| Crystal | Symmetry | Theory | Result |
|---|---|---|---|
| Pb₃MoO₆ | C2/m | PBEsol | cell volume V 302.7 Å³; number of atoms in the cell 20 |
| LuCuSe2 | P3m1 | r2SCAN | cell volume V 88.92 Å³; number of atoms in the cell 4; volume per atom 22.23 Å³ |
| HgZn2Te3 | Imm2 | r2SCAN | cell volume V (Z = 2) 367.4 Å³ |
| SrCu4P2 | R-3m | r2SCAN+SOC | cell volume V (hexagonal axes) 328.1 Å³; number of atoms in the cell 21 |
| Ta₆VCrMn₈ | I4/mmm | HSE12 | cell volume V 429.7 Å³; number of atoms in the cell 32 |
| ErMn₂Si₂ | I4/mmm | r2SCAN | cell volume V 154.9 Å³; number of formula units Z 2 |
| Cs₂RuCl₆ | Fm-3m | r2SCAN | cell volume V 1087 Å³; number of atoms in the cell 36 |
| Cr₂ZnC | R-3m | vdW-DF | cell volume V (hexagonal axes) 139.1 Å³; number of atoms in the cell 12 |
| Au₆CdZrSe₃S₃ | R3 | PBEsol | cell volume V (hexagonal axes, 42 atoms) 967.1 Å³; volume per atom 23.03 Å³ |
| AlBNP | P3m1 | PBEsol | cell volume V (4 atoms) 45.74 Å³ |
| CrTiHfN₃ | Imm2 | PBEsol | cell volume V 118.1 Å³; number of formula units Z 2; volume per atom 9.845 Å³ |
| MgCuAl₄ | C2/m | HSE06 | cell volume V 196.9 Å³; number of formula units Z 2 |
| SrMg₂AuGe | I4mm | r2SCAN | cell volume V 233.2 Å³; number of atoms in the cell 10; volume per atom 23.32 Å³ |
| AgTiSnS4 | Imma | PET-OMAD-S (machine-learned potential) | cell volume V 577.5 Å³; number of formula units Z 4 |
| HfSTe | P3m1 | rev-vdW-DF2 | cell volume V (9 atoms) 233.7 Å³ |
| SnNb₃C₂Ge₂ | Pmm2 | SOGGA | cell volume V 142.2 Å³; number of atoms in the cell 8; volume per atom 17.78 Å³ |
| BaPtZnGe2 | I-4m2 | r2SCAN | cell volume V 215.1 Å³; number of atoms in the cell 10 |
| Zn3GaN3 | C2/c | r2SCAN | cell volume V 650.7 Å³; number of atoms in the cell 56 |
| Pd₂S | P6₃/mmc | r2SCAN | cell volume V 95.50 Å³; number of formula units Z 2 |
| Bi₂OSe₂ | P4/nmm | HSE06+D3 | cell volume V 228.5 Å³; number of atoms in the cell 10; volume per atom 22.85 Å³ |
| Ti₃VB₄ | Cm | r2SCAN | cell volume V 162.7 Å³; number of atoms in the cell 16 |
| InSc₂AlN₄ | P-4m2 | PBEsol | cell volume V 108.2 Å³; number of formula units Z 1 |
| K2Ag2SiGeO6 | C2 | MACE-MPA-0+D3(BJ) (machine-learned potential) | cell volume V 359.6 Å³; number of atoms in the cell 24; volume per atom 14.98 Å³ |
| BaPuV₂O₈ | C2/m | r2SCAN | cell volume V (24 atoms) 410.2 Å³; volume per atom 17.09 Å³ |
| phenacite-type Ge₃N₄ | - | PET-OMat-S (machine-learned potential) | cell volume V (14 atoms) 177.8 Å³; volume per atom 12.70 Å³ |
| RbKAgAs | P2₁/m | rev-vdW-DF2 | cell volume V (8 atoms) 251.2 Å³ |
| NaAuF₄ | C2/m | r2SCAN | cell volume V (Z = 2) 182.5 Å³ |
| Al₄NP₂Bi | P-4m2 | LDA | cell volume V 151.5 Å³; number of formula units Z 1 |
| Rb₂SnBi₂ | Ibam | r2SCAN+rVV10 | cell volume V 894.6 Å³; number of atoms in the cell 20 |
| Mg6SSe5 | C2/m | r2SCAN | cell volume V 477.7 Å³; number of atoms in the cell 24 |
| MgZn₂O₃ | P3m1 | PBE | cell volume V 147.9 Å³; number of atoms in the cell 12; volume per atom 12.32 Å³ |
| Na₆O₂Se | Fm-3m | r2SCAN | cell volume V (36 atoms) 737.3 Å³ |